DFT results

Task: estimate the HSE06 result for LiNiIrF6 (lithium nickel iridium fluoride) [No. 102].
Answer: computed smallest direct band-gap energy E_g,dir 4.29 eV and computed band gap with SOC 4.04 eV

Task: estimate the HSE06 result for Ca2BiO2(AsO4) [No. 36].
Answer: computed smallest direct band-gap energy E_g,dir 4.58 eV, computed band gap with SOC 4.16 eV and computed smallest same-k valence-to-conduction gap with SOC 4.18 eV

Task: estimate the HSE06 result for NiIr2S4 [Fd-3m].
Answer: computed smallest direct band-gap energy E_g,dir 0.79 eV

Q: What does HSE06 give for Co6O5F7 [No. 1]?
A: The computed smallest direct band-gap energy E_g,dir is 1.93 eV.

Q: What does GW (G0W0@HSE06) give for BiCu2O4 (bismuth copper oxide) [No. 88]?
A: The computed smallest direct band-gap energy E_g,dir is 1.79 eV, the Z(VBM) is 0.75 and the CBM quasiparticle weight Z is 0.73.

Task: estimate the HSE06 result for Na3TiF7 (sodium titanium fluoride) [No. 8].
Answer: computed smallest direct band-gap energy E_g,dir 6.20 eV and computed band gap with SOC 6.20 eV

Task: estimate the r²SCAN result for ordered TlCd0.5Zn0.5F3 [No. 123].
Answer: computed smallest direct band-gap energy E_g,dir 4.41 eV and computed band gap with SOC 4.07 eV

Task: estimate the HSE06 result for LuFePoO6 [No. 163].
Answer: computed smallest direct band-gap energy E_g,dir 2.81 eV and computed band gap with SOC 2.74 eV

Task: estimate the HSE06 result for C4H16N2O8S2Zn [No. 12].
Answer: computed smallest direct band-gap energy E_g,dir 6.86 eV and computed band gap with SOC 6.83 eV

Q: What does HSE06 give for ZrSnO4 (zirconium tin oxide) [No. 88]?
A: The computed smallest direct band-gap energy E_g,dir is 4.99 eV, the computed band gap with SOC is 4.99 eV and the computed smallest same-k valence-to-conduction gap with SOC is 4.99 eV.

Q: What does r2SCAN+U give for Ag3Cu8AuO6 (silver copper gold oxide) [No. 12]?
A: The computed smallest direct band-gap energy E_g,dir is 0.85 eV.

Q: What does HSE06 give for C8H16Ba2O14 [No. 2]?
A: The computed smallest direct band-gap energy E_g,dir is 6.33 eV and the computed band gap with SOC is 6.33 eV.

Q: What does HSE06 give for Li3CmSe3 [R-3]?
A: The computed smallest direct band-gap energy E_g,dir is 3.81 eV and the computed band gap with SOC is 3.06 eV.

Q: What does HSE06 give for Si2BO4N [No. 176]?
A: The computed smallest direct band-gap energy E_g,dir is 6.60 eV.

Task: estimate the HSE06 result for Be2Te7Cl6 [Pnnm].
Answer: computed smallest direct band-gap energy E_g,dir 2.14 eV, computed band gap with SOC 1.59 eV and computed smallest same-k valence-to-conduction gap with SOC 1.97 eV

Q: What does HSE06 give for TlC3H2S [No. 2]?
A: The computed smallest direct band-gap energy E_g,dir is 2.41 eV, the computed band gap with SOC is 2.11 eV and the computed smallest same-k valence-to-conduction gap with SOC is 2.13 eV.

Q: What does HSE06 give for MoTeSe [R3m]?
A: The computed smallest direct band-gap energy E_g,dir is 1.68 eV, the computed band gap with SOC is 1.13 eV and the computed smallest same-k valence-to-conduction gap with SOC is 1.49 eV.

Task: estimate the HSE06 result for HgW2Se4 (mercury tungsten selenide) [No. 164].
Answer: computed smallest direct band-gap energy E_g,dir 1.13 eV

Task: estimate the HSE06 result for Cs4NpO5 (cesium neptunium oxide) [No. 79].
Answer: computed smallest direct band-gap energy E_g,dir 3.65 eV

Q: What does HSE06 give for CaY2VO6 (calcium yttrium vanadium oxide) [No. 1]?
A: The computed smallest direct band-gap energy E_g,dir is 3.07 eV.

Task: estimate the HSE06 result for Na2AgNiBr6 (sodium silver nickel bromide) [No. 1].
Answer: computed smallest direct band-gap energy E_g,dir 0.85 eV

Q: What does HSE06 give for CsZnAlF6 (cesium zinc aluminum fluoride) [No. 74]?
A: The computed smallest direct band-gap energy E_g,dir is 7.62 eV.

Q: What does HSE06 give for Ca6N3IF2 [No. 164]?
A: The computed smallest direct band-gap energy E_g,dir is 2.70 eV, the computed band gap with SOC is 2.33 eV and the computed smallest same-k valence-to-conduction gap with SOC is 2.33 eV.

Task: estimate the HSE06 result for sodium cuprate(III) (NaCuO2) [No. 12].
Answer: computed smallest direct band-gap energy E_g,dir 2.91 eV

Q: What does LAK give for red lead (Pb3O4) [No. 135] (r2SCAN-optimized structure)?
A: The computed smallest direct band-gap energy E_g,dir is 1.68 eV.

Q: What does HSE06 give for TlAuS2 [P4/mbm]?
A: The computed smallest direct band-gap energy E_g,dir is 1.28 eV and the computed band gap with SOC is 0.52 eV.

Q: What does r2SCAN+U+rVV10 give for CaMnInBr5 [C2/c]?
A: The computed smallest direct band-gap energy E_g,dir is 3.53 eV.

Q: What does r²SCAN give for LiTbW2O8 [P2/c] (remark: 4f levels left out)?
A: The computed smallest direct band-gap energy E_g,dir is 4.15 eV, the computed band gap with SOC is 4.00 eV and the computed smallest same-k valence-to-conduction gap with SOC is 4.10 eV.

Q: What does HSE06 give for TlYbSe2 [R-3m]?
A: The computed smallest direct band-gap energy E_g,dir is 1.04 eV.

Task: estimate the HSE06 result for (NH4)2Co(H2P2O7)2·2H2O [No. 2].
Answer: computed smallest direct band-gap energy E_g,dir 5.13 eV

Q: What does r²SCAN give for ordered AgAlTe0.5S1.5 [No. 5]?
A: The computed smallest direct band-gap energy E_g,dir is 2.10 eV and the computed band gap with SOC is 2.02 eV.

Q: What does r²SCAN give for SrInIO6 [No. 163]?
A: The computed smallest direct band-gap energy E_g,dir is 3.10 eV and the computed band gap with SOC is 3.04 eV.